Calculated properties

Within DFT (r2SCAN), CaP2S6 (C2/c, no. 15) is found to have a static εr of 10.